Sc-Ag-Ga compound Sc₂AgGa₂ (C2/m), (010) surface plane, 6.3 Å film by DFT-PBEsol -> surface energy γ 1.56 J m⁻²